Calculated properties

1. CdTe, Sb migration by the interstitial mechanism, zinc-blende, charge +1: RPA+ on HSE06's orbitals (remark: The search reached its limit of time before it had tried every likely hop, so a lower path is likelier than usual; this method missed its lab check) three-dimensional diffusion barrier 0.59 eV
2. monoclinic Na3SiO3(OH)·H2O [P2_1/c]: DFT (r2SCAN) B_0 53 GPa
3. Sc2CuIn3 [Pmm2]: DFT (r2SCAN) ⟨q_Bader⟩(Sc) 1.39 e, ⟨q_Bader⟩(Cu) -0.62 e, ⟨q_Bader⟩(In) -0.72 e
4. triclinic Nb6MgO16 [P1]: DFT (PBEsol) density ρ 5.11 g cm⁻³, E_compound − E_competing phases 58 meV/atom
5. tetragonal Sn2AgPd9 [P4/mmm]: PBEsol+DMFT largest local d moment surviving at long times in the paramagnet 0.044 μB, maximum equal-time d-shell moment 0.676 μB
6. MgHf2In3 [Cmmm], (010) surface, ending in Hf over In: DFT (r2SCAN) vacuum work function 3.94 eV
7. LaY3Ni14 [R3m]: r2SCAN+rVV10 (remark: doubtful: it includes the strain energy of another functional's geometry) formation energy referenced to the R-3m phases of Y2Ni7 and La2Ni7 8.364 meV/atom
8. Y2Pd3PtAl4 [P-4m2]: DFT (r2SCAN) formation energy -0.96 eV atom⁻¹
9. monoclinic Nb2CrO6 [C2/c]: r2SCAN+U shear modulus of elasticity 32.3 GPa, tensile modulus 88.5 GPa, Poisson coefficient 0.37, density ρ 4.70 g cm⁻³, bulk modulus (K) 108 GPa, A_U 13
10. monoclinic GaMg2Ca8 [C2/m]: DFT (r2SCAN) atomic volume 35.2 A^3/atom
11. orthorhombic Ir3Zr5Y2 [Cmc2_1]: DFT (r2SCAN) ρλ product along the least favorable axis 47.8 ×10⁻¹⁶ Ω m²
12. orthorhombic AlRh2Hf2 [Immm]: DFT (r2SCAN) intensity reflection coefficient at 450 nm 42 %, intensity reflection coefficient at 550 nm 45 %, intensity reflection coefficient at 633 nm 57 %, intensity reflection coefficient at 650 nm 58 %
13. triclinic C9H17NO3 [P-1]: hybrid DFT (HSE06) computed minimum direct energy gap 6.26 eV, computed SOC-corrected band gap 6.23 eV
14. monoclinic Pt2Ba2Ge [C2/c]: DFT (r2SCAN) ħω_p (intraband, unscreened) 2.11 eV, unscreened plasma energy (minimum over polarisation directions) 1.48 eV, energy of the lowest-lying plasmon 10.95 eV, fraction of incident sunlight absorbed by an opaque specimen 50 %, daylight transmittance of a 10 nm film 31 %, hyperbolic window width 0.00 eV
15. tetragonal ZnPtSrSi2 [I-4m2]: DFT (r2SCAN) asymmetry parameter of the electric field gradient at Sr 0.00, Sr NQCC (absolute value) 1.46 MHz, position of the highest-frequency peak in the strontium NQR spectrum 0.243 MHz, zinc electric field gradient (V_zz) -1.75 ×10²¹ V/m², asymmetry parameter of the electric field gradient at Zn 0.00
16. orthorhombic ZnBaO2 [Cmcm]: DFT (r2SCAN) specific heat at constant volume at 298 K 0.369 kJ/(kg K)
17. rhombohedral Lu2MgSiSe6 [R-3]: SevenNet-l3i5 (machine-learned potential) C44 27.13 GPa, Hill-averaged Poisson ratio 0.297, longitudinal sound speed in the polycrystalline material 3.656 km s⁻¹, transverse sound velocity v_t of the polycrystalline aggregate 1.963 km s⁻¹, θ_D from the mean sound velocity 225.4 K
18. monoclinic ordered AgAlTe1.5Se0.5 [C2]: r2SCAN+rVV10 and r2SCAN electron–LO-phonon coupling constant α_e 0.251, e⁻ polaron binding energy 7.6 meV, electron polaron effective mass 0.16 m0, Fröhlich α (holes) 0.432, hole polaron stabilization energy 13 meV
19. trigonal NbLiCsF6 [P312]: DFT (r2SCAN) formation energy -3.24 eV atom⁻¹
20. monoclinic ordered Ta0.25Nb0.75CoP [Pm], +4.5% shear, axes [100] and [001]: DFT (PBEsol) E_strained − E_unstrained 10.70 meV/atom, shearing stress 6.184 GPa
21. V2MoO8 [C2/m]: DFT (r2SCAN) elastic stiffness constant C44 49.1 GPa, elastic stiffness constant C55 69.6 GPa, elastic stiffness constant C66 52.9 GPa, elastic stiffness constant C15 9.1 GPa, elastic stiffness constant C25 -5.2 GPa, elastic stiffness constant C35 -2.9 GPa
22. orthorhombic Hf2CuLaN4 [Cmcm]: DFT (r2SCAN) average on-site force constant of La 189 N/m, average on-site force constant of Cu 171 N/m, average on-site force constant of Hf 245 N/m, average on-site force constant of N 197 N/m
23. PtI2Br [C2/c], -1% biaxial strain in the (001) plane: MACE-MPA-0 (machine-learned potential) E_strained − E_unstrained 0.249 meV/atom, average of the two in-plane principal stresses (tension taken as positive) -0.115 GPa
24. monoclinic Ca3La6BC2Ga3 [C2/m]: optB88-vdW (remark: doubtful: it includes the strain energy of another functional's geometry) formation energy -0.21 eV atom⁻¹